With DFT-r2SCAN, we obtain for tetragonal Sc2FePd9 intermetallic in P4/mmm a magnetic moment of 4.49 μB per formula unit.
Calculations on tetragonal BaSrGa intermetallic in I4mm with r²SCAN+rVV10 yield a net moment of 0.23 μB/formula unit.
Calculations on tetragonal calcium tin sulfide (CaSnS2) in P4/nmm with r²SCAN+rVV10 yield a net moment of 0.00 μB/formula unit.
With DFT-r2SCAN, we obtain for rhombohedral beryllium aluminum oxide (BeAl2O4) in R-3 a total magnetization of 0.00 μB per formula unit.
With PBE+U, we obtain for tetragonal rubidium sodium nickel fluoride (RbNa2NiF5) in P4/mbm (remark: another spin order may be lower) a magnetic moment per formula unit of 2.00 μB.
Calculations on ScNiAl2 in Cmcm with DFT-r2SCAN yield a net magnetic moment of 0.00 μB/formula unit.
With DFT-r2SCAN, we obtain for tetragonal Sr8Ni intermetallic in I-4m2 a net magnetic moment of 0.52 μB per formula unit.
With DFT-HSE06, we obtain for monoclinic sodium lithium lutetium oxide (NaLiLu2O4) in P2/c a magnetic moment of 0.00 μB/formula unit.
Calculations on monoclinic Ta43Se7S10 in C2/m with r²SCAN+rVV10 yield a total magnetic moment per formula unit of 0.00 μB.
With DFT-HSE06, we obtain for IrCoAl2 in P4/mmm (remark: other calculations of this phase find no net moment) a magnetic moment of 0.56 μB/formula unit.
With DFT-r2SCAN, we obtain for tetragonal sodium silver arsenide (NaAg2As2) in I4/mmm a total spin moment of 0.00 μB per formula unit.
Calculations on beta-WB with DFT-r2SCAN yield a total magnetization of 0.00 μB per formula unit.
With DFT-r2SCAN, we obtain for MnZnSb in P21/m a total magnetic moment of 0.00 μB/formula unit.
With DFT-r2SCAN, we obtain for monoclinic nickel hafnium oxide (Ni2HfO4) in P2_1 a net moment per formula unit of 0.02 μB.
With r²SCAN+rVV10, we obtain for orthorhombic rhodium zinc antimonide (RhZn3Sb3) in Cmcm a total magnetic moment of 0.00 μB per formula unit.
With r²SCAN+rVV10, we obtain for orthorhombic cobalt tin arsenide (Co5SnAs2) in Immm (remark: another spin order may be lower) a magnetic moment of 4.97 μB per formula unit.
Calculations on CaCoF4 in P2/c with r²SCAN+U yield a net moment of 0.00 μB/formula unit.
With r²SCAN+U+rVV10, we obtain for monoclinic thallium copper tin oxide (Tl4Cu11Sn3O18) in C2/m (remark: the magnetic order is undecided) a total magnetization of 3.00 μB per formula unit.
Calculations on trigonal RbFeSe2O8 in P321 with r²SCAN+U (remark: the magnetic order is undecided) yield a total spin moment per formula unit of 5.00 μB.
With r²SCAN+rVV10, we obtain for tetragonal Hf9PdZn3Pb intermetallic in P4mm a total spin moment of 0.00 μB/formula unit.
With DFT-r2SCAN, we obtain for rhombohedral molybdenum iron germanide (Mo2Fe3Ge) in R-3m a magnetic moment of 7.7 μB/formula unit.
With DFT-r2SCAN, we obtain for α-TiNBr a magnetic moment of 0.00 μB per formula unit.
Calculations on triclinic silver tungsten oxide (Ag2W2O7) in P-1 with DFT-HSE06 yield a magnetic moment of 0.00 μB/formula unit.
With PBE+U, we obtain for Rb2NaVO4 in P21/m a magnetic moment of 0.00 μB/formula unit.